Y2VRu3 (Cmmm) | r2SCAN | colour CIELAB (L*): 82 | colour CIELAB (a*): 0.00 | colour CIELAB (b*): 4 | colour CIELAB (C*): 4
TiRhPdZn (F-43m) | r2SCAN | colour CIELAB (L*): 74 | colour CIELAB (a*): 4 | colour CIELAB (b*): -1 | colour CIELAB (C*): 4
CaCu2AgAl2 (Cmmm) | r2SCAN | colour CIELAB (L*): 81 | colour CIELAB (a*): -2 | colour CIELAB (b*): 9 | colour CIELAB (C*): 9
NaCu3Ru4O12 (Im-3) | r2SCAN+U | colour CIELAB (L*): 60 | colour CIELAB (a*): 4 | colour CIELAB (b*): -8 | colour CIELAB (C*): 9
ReB2-type WB2 (P63/mmc) | r2SCAN | colour CIELAB (L*): 78 | colour CIELAB (a*): -2 | colour CIELAB (b*): 6 | colour CIELAB (C*): 6
Y5Ge3C (P6_3/mcm) | r2SCAN | colour CIELAB (L*): 72 | colour CIELAB (a*): -7 | colour CIELAB (b*): 3 | colour CIELAB (C*): 7
YScPdAu (F-43m) | r2SCAN | colour CIELAB (L*): 75 | colour CIELAB (a*): 0.00 | colour CIELAB (b*): 32 | colour CIELAB (C*): 32
ThCu2Si2 (I4/mmm) | r2SCAN | colour CIELAB (L*): 77 | colour CIELAB (a*): -1 | colour CIELAB (b*): -2 | colour CIELAB (C*): 2
Sc4C2BiSb (P-6m2) | r2SCAN | colour CIELAB (L*): 76 | colour CIELAB (a*): -1 | colour CIELAB (b*): 3 | colour CIELAB (C*): 3
BaMg4Ag (Pmma) | r2SCAN | colour CIELAB (L*): 86 | colour CIELAB (a*): 0.00 | colour CIELAB (b*): 0.00 | colour CIELAB (C*): 0.00
Y2Zn16In (R3m) | r2SCAN | colour CIELAB (L*): 84 | colour CIELAB (a*): -1 | colour CIELAB (b*): -5 | colour CIELAB (C*): 5
Sc4AgAu5 (P4/mmm) | r2SCAN | colour CIELAB (L*): 72 | colour CIELAB (a*): 2 | colour CIELAB (b*): 12 | colour CIELAB (C*): 12
Sc4InSiN2 (P-6m2) | r2SCAN | colour CIELAB (L*): 77 | colour CIELAB (a*): 0.00 | colour CIELAB (b*): 7 | colour CIELAB (C*): 7
SrCuAu4Sn2 (R-3m) | r2SCAN | colour CIELAB (L*): 83 | colour CIELAB (a*): 4 | colour CIELAB (b*): 7 | colour CIELAB (C*): 8
Mg2Zn3Ge (R-3m) | r2SCAN | colour CIELAB (L*): 89 | colour CIELAB (a*): 0.00 | colour CIELAB (b*): 3 | colour CIELAB (C*): 3
Ni2In3 (P-3m1) | r2SCAN | colour CIELAB (L*): 76 | colour CIELAB (a*): 2 | colour CIELAB (b*): 3 | colour CIELAB (C*): 4
Y6Sb2PTe3 (C2/m) | r2SCAN+rVV10 | colour CIELAB (L*): 60 | colour CIELAB (a*): -2 | colour CIELAB (b*): -5 | colour CIELAB (C*): 5
AgAuTe4 (P2/c) | r2SCAN+rVV10 | colour CIELAB (L*): 79 | colour CIELAB (a*): -3 | colour CIELAB (b*): 4 | colour CIELAB (C*): 5
Ta2IrGa3 (P6_3/mmc) | r2SCAN | colour CIELAB (L*): 74 | colour CIELAB (a*): 2 | colour CIELAB (b*): -1 | colour CIELAB (C*): 2
CaUP2 (R-3m) | r2SCAN | colour CIELAB (L*): 65 | colour CIELAB (a*): 5 | colour CIELAB (b*): -3 | colour CIELAB (C*): 6
Mg5Rh4Pd (P4/mmm) | r2SCAN | colour CIELAB (L*): 81 | colour CIELAB (a*): 1 | colour CIELAB (b*): 5 | colour CIELAB (C*): 5
Ta2NbGa (P4/mmm) | r2SCAN | colour CIELAB (L*): 80 | colour CIELAB (a*): 0.00 | colour CIELAB (b*): -1 | colour CIELAB (C*): 1
Ca2Ga3Al2 (C2/m) | r2SCAN | colour CIELAB (L*): 83 | colour CIELAB (a*): 0.00 | colour CIELAB (b*): 1 | colour CIELAB (C*): 1
Mg2Rh4GaGe (P4/mmm) | r2SCAN | colour CIELAB (L*): 76 | colour CIELAB (a*): -1 | colour CIELAB (b*): 2 | colour CIELAB (C*): 3
CaMgNi (P-62m) | r2SCAN | colour CIELAB (L*): 85 | colour CIELAB (a*): 0.00 | colour CIELAB (b*): 0.00 | colour CIELAB (C*): 0.00
Au2AlSn (P2_1/m) | r2SCAN | colour CIELAB (L*): 89 | colour CIELAB (a*): 0.00 | colour CIELAB (b*): 1 | colour CIELAB (C*): 1
Hf2Ni2Cu (Immm) | r2SCAN | colour CIELAB (L*): 78 | colour CIELAB (a*): 3 | colour CIELAB (b*): 0.00 | colour CIELAB (C*): 3
Zr2AgGa2 (C2/m) | r2SCAN | colour CIELAB (L*): 74 | colour CIELAB (a*): 1 | colour CIELAB (b*): 3 | colour CIELAB (C*): 4
NbNi3Al2 (P4/mmm) | r2SCAN | colour CIELAB (L*): 72 | colour CIELAB (a*): -3 | colour CIELAB (b*): -4 | colour CIELAB (C*): 5
Sr6ZnIn5 (Cmmm) | r2SCAN | colour CIELAB (L*): 81 | colour CIELAB (a*): 1 | colour CIELAB (b*): -3 | colour CIELAB (C*): 3
Hf6IrAl2 (P-62m) | r2SCAN | colour CIELAB (L*): 75 | colour CIELAB (a*): -1 | colour CIELAB (b*): 0.00 | colour CIELAB (C*): 1
YScGa4 (F-43m) | r2SCAN | colour CIELAB (L*): 81 | colour CIELAB (a*): -2 | colour CIELAB (b*): -2 | colour CIELAB (C*): 3